With r²SCAN+rVV10, we obtain for amorphous Zr66La23Ti11 oxide (remark: a learned potential made the glass) a volumetric mass density of 5.460 g/cm^3, a modulus of elasticity in tension of 111 GPa, an average cation coordination of 6.41, a mean nearest-neighbour bond distance of 2.203 angstrom and an energy of formation ΔE$_f$ of -3.67 eV/atom.